Formula; Symmetry; Theory; Visible light transmittance of a 10 nm metal film (DMFT) [%]; Energy gap of the paramagnetic phase in the DMFT optical-response calculation [eV]; Conductivity spectral weight from 0 to 0.5 eV in DMFT, normalised to its band-theory value [%]; DMFT absorption coefficient at 5000 nm [per μm]; DMFT reflectance at 5000 nm [%]; Share of incident solar energy absorbed by a flat surface in DMFT [%]
Mn5Ga3; Cmmm, #65; r2SCAN+DMFT at 600 K with a fixed double counting; 22; 0.0; 45; 21.7; 79; 42.7
Zr3Co3Sb3H2; P-62m, #189; r2SCAN+DMFT at 600 K with no U on the anions and a fixed double counting; 20; 0.0; 91; 22.7; 82; 47.1